compound & space group & method & result \\
\hline
BrCl & C2/m, #12 & r²SCAN+rVV10 & volume of the conventional unit cell 225.8 Å³; number of formula units Z 4 \\
LiCdPTe4 & I-4 & r²SCAN & volume of the conventional unit cell 479.4 Å³; number of atoms in the cell 14; volume per atom 34.24 Å³ \\
CaO$_2$ & I4/mmm, #139 & r²SCAN & volume of the conventional unit cell 71.94 Å³; number of atoms in the cell 6; volume per atom 11.99 Å³ \\
Al$_2$Ga$_3$In$_3$N$_8$ & P3m1, #156 & PET-MAD-S 1.6 (machine-learned potential) & volume of the conventional unit cell (16 atoms) 202.5 Å³; volume per atom 12.66 Å³ \\
Li2CdSiS4 & Pmn21 & r²SCAN & volume of the conventional unit cell 330.1 Å³; number of formula units Z 2; volume per atom 20.63 Å³ \\
GeSn & F$\bar{4}$3m, #216 & r²SCAN & volume of the conventional unit cell 230.0 Å³; number of formula units Z 4; volume per atom 28.75 Å³ \\
GeNa$_2$S$_4$Sr & R3c, #161 & r²SCAN & volume of the conventional unit cell (hexagonal axes) 3372 Å³; number of atoms in the cell 144 \\
Ga$_4$HgO$_8$Zn & F$\bar{4}$3m, #216 & r²SCAN & volume of the conventional unit cell 618.8 Å³; number of atoms in the cell 56 \\
TiNb3Co2Si4 & C2 & r²SCAN & volume of the conventional unit cell (Z = 2) 278.7 Å³ \\
F$_5$FeK$_2$ & C2/m, #12 & r²SCAN & volume of the conventional unit cell 474.6 Å³; number of atoms in the cell 32 \\
Cl$_2$Cs$_2$F$_2$Ge & Pnma, #62 & r²SCAN+rVV10 & volume of the conventional unit cell 828.2 Å³; number of atoms in the cell 28; volume per atom 29.58 Å³ \\
B$_3$Mn$_5$ & I4/mcm, #140 & r²SCAN & volume of the conventional unit cell (Z = 4) 291.5 Å³; volume per atom 9.110 Å³ \\
AuBi$_{12}$O$_{28}$Ta$_3$ & P1, #1 & HSE06 & volume of the conventional unit cell 656.5 Å³; number of formula units Z 1 \\
Ge$_5$La & Immm, #71 & r²SCAN & volume of the conventional unit cell 254.1 Å³; number of formula units Z 2 \\
TiVW2N2 & C2221 & PET-OMat-S (machine-learned potential) & volume of the conventional unit cell (Z = 4) 285.3 Å³; volume per atom 11.89 Å³ \\
Li6SnGe2O9 & Cmc21 & r²SCAN & volume of the conventional unit cell (72 atoms) 794.2 Å³ \\